At the PET-OMat-S (machine-learned potential) level, Zr4PdLi (P4/mmm, No. 123) shows a volume of the unit cell (6 atoms) of 124.6 Å³.

At the r2SCAN level, MgRu5 (Pm) shows a unit cell volume of 1156 Å³ and a number of atoms in the cell of 78.

At the r2SCAN+U level, Sr2MnCrO6 (I4/mmm, No. 139) shows a unit cell volume (40 atoms) of 442.0 Å³.

According to PBE+U, Ge2V3O8 (P21/c, No. 14) has a unit-cell volume of 315.1 Å³, a number of formula units Z of 2 and a volume per atom of 12.12 Å³.